{"compound": "BaSrCu3O5", "space_group": "Amm2", "method": "PBEsol+DMFT", "electronic specific-heat coefficient γ [mJ/(mol K²)]": 11.13}
{"compound": "Ag2Ni2AsO6", "space_group": "C2/m", "method": "r2SCAN+U", "energy above the hull (EAH) [meV per atom]": 30, "DOS(EF) [per eV per atom]": 0.29, "bare Sommerfeld coefficient [mJ/(mol K²)]": 7.6, "density [g/cm^3]": 6.30}
{"compound": "CoNiCu2", "space_group": "P3m1", "method": "PBEsol+DMFT", "electronic specific-heat coefficient γ [mJ/(mol K²)]": 44.52}
{"compound": "HfCu2Zn3", "space_group": "P63/mmc", "method": "r²SCAN", "energy above the hull (EAH) [meV per atom]": 44, "atomization energy per atom [eV/atom]": 3.26, "DOS(EF) [per eV per atom]": 0.36, "bare Sommerfeld coefficient [mJ/(mol K²)]": 5.10, "density [g/cm^3]": 9.63, "ΔEf with SOC [eV/atom]": -0.164}